DFT results

| formula | space group | system | functional | ⟨δ⟩ relative to Ru metal [mm/s] |
|---|---|---|---|---|
| Ru5Al6 | No. 71 | 99Ru Mössbauer spectroscopy | r²SCAN | -0.39 |
| Sc2NbRu5Si2 | No. 127 | 99Ru Mössbauer spectroscopy | r²SCAN | -0.24 |